According to DFT (PBEsol), RaN2 (space group No. 15) has a mean atomic volume of 19.4 Å^3/atom.